Calculated properties

| crystal | symmetry | case | functional | remark | result |
|---|---|---|---|---|---|
| Sc3Ag4Sn4 | Immm | - | DFT (r2SCAN) | - | E_above_hull 76 meV/atom; cohesive energy per atom 3.66 eV/atom; total DOS at the Fermi energy 0.26 per eV per atom; bare electronic specific heat coefficient γ 6.8 mJ/(mol K²); density ρ 7.24 g/cm3; SOC-corrected formation energy -0.333 eV/atom |
| TiNiSi4 | R-3m | - | DFT (r2SCAN) | - | frequency of the lowest Γ-point optical mode (negative values denote imaginary frequencies) 154.9 cm^-1; mean coefficient of linear thermal expansion at T = 300 K 8.498 ppm/°C; CTE perpendicular to c at 300 K 7.960 ppm/°C; linear thermal expansivity along c at 300 K 9.572 ppm/°C; mean Gruneisen parameter ⟨γ⟩ (300 K) 1.479; Cp at 300 K 129.36 J/(mol K) |
| Mg3MnO4 | R-3m | - | harmonic phonons (r²SCAN+U, with PBEsol+U's Born charges) | - | largest imaginary phonon frequency (r2SCAN+U, reported as negative, 0 if none) 0 cm^-1; maximum phonon frequency (r2SCAN+U) 692 cm^-1; average vibrational frequency from r2SCAN with a Hubbard U correction 365 cm^-1; first phononic bandgap edge ratio f_upper/f_lower from r2SCAN+U (1 when there is no gap) 1; E_ZPE (r²SCAN+U) 67.8 meV/atom; vibrational entropy at 298 K (r2SCAN+U) 126.4 J/(mol K) |
| Mn2Pd3Au4 | C2/m | - | DFT (r2SCAN) | - | E_above_hull 29 meV/atom; cohesive energy per atom 3.93 eV/atom; total DOS at the Fermi energy 0.30 per eV per atom; bare electronic specific heat coefficient γ 6.39 mJ/(mol K²); density ρ 13.99 g/cm3; SOC-corrected formation energy -0.335 eV/atom |
| CuSbS | Pmn2_1 | - | r²SCAN, harmonic | - | ω_upper/ω_lower of the lowest phonon gap (r2SCAN, 1 if none) 1.16; ZPVE (r²SCAN) 27.6 meV/atom; vibrational contribution to the entropy at 298 K using the r²SCAN functional 115.8 J/(mol K) |
| VSn2PtS8 | P2/m | -1.2% uniaxial strain along [100] | PBEsol+DMFT | - | linear specific heat coefficient γ 24.98 mJ/(mol K²) |
| SrCaRh3Mg | R3m | - | PBEsol+DMFT | - | linear specific heat coefficient γ 8.070 mJ/(mol K²) |
| SnGe7 | P-43m | - | DFT (r2SCAN) | - | lattice vibrational entropy at 50 K 30.4 J/(mol K); lattice vibrational entropy at 100 K 90.4 J/(mol K); lattice vibrational entropy at 200 K 192.8 J/(mol K); lattice vibrational entropy at 298 K 264.0 J/(mol K); lattice vibrational entropy at 600 K 398.4 J/(mol K); lattice vibrational entropy at 1000 K 499.2 J/(mol K) |
| CuMg2InS4 | I-42m | - | DFT (r2SCAN) | - | isochoric molar heat capacity at 50 K 48.0 J/(mol K); isochoric molar heat capacity at 100 K 100.0 J/(mol K); isochoric molar heat capacity at 200 K 158.4 J/(mol K); isochoric molar heat capacity at 298 K 178.4 J/(mol K); isochoric molar heat capacity at 600 K 193.6 J/(mol K); isochoric molar heat capacity at 1000 K 197.6 J/(mol K) |
| Li2SrCu2P2 | R-3m | - | DFT (r2SCAN) | - | E_above_hull 0.0 meV/atom; cohesive energy per atom 3.58 eV/atom; total DOS at the Fermi energy 0.14 per eV per atom; bare electronic specific heat coefficient γ 2.24 mJ/(mol K²); density ρ 4.22 g/cm3 |
| Cr3GaC2 | P63/mmc | +0.5% uniaxial strain along [11-20] | PBEsol+DMFT | - | linear specific heat coefficient γ 22.452 mJ/(mol K²) |
| Co4W2Si3Ge | Amm2 | - | PBEsol+DMFT | - | linear specific heat coefficient γ 20.65 mJ/(mol K²) |
| glassy germanium-antimony-selenium (9 at.% Ge, 30 at.% Sb and 61 at.% Se) | - | - | r²SCAN+rVV10 | a learned potential made the glass | vibrational contribution to the entropy at 300 K 5.26 k_B per atom; zero-point energy 23.6 meV/atom |
| CuCo4GaS8 | F-43m | - | DFT (r2SCAN) | - | lattice vibrational entropy at 50 K 13 J/(mol K); lattice vibrational entropy at 100 K 64 J/(mol K); lattice vibrational entropy at 200 K 196 J/(mol K); lattice vibrational entropy at 298 K 307 J/(mol K); lattice vibrational entropy at 600 K 531 J/(mol K); lattice vibrational entropy at 1000 K 704 J/(mol K) |
| SrMn(SeO4)2 | R-3 | - | r²SCAN+U | - | isochoric molar heat capacity at 50 K 56 J/(mol K); isochoric molar heat capacity at 100 K 116 J/(mol K); isochoric molar heat capacity at 200 K 186 J/(mol K); isochoric molar heat capacity at 298 K 223 J/(mol K); isochoric molar heat capacity at 600 K 272 J/(mol K); isochoric molar heat capacity at 1000 K 289 J/(mol K) |
| CuFeO3 | R-3 | - | r²SCAN+U, harmonic, at constant volume | - | CV at 298 K (harmonic, r²SCAN+U) 96.0 J/(mol K) |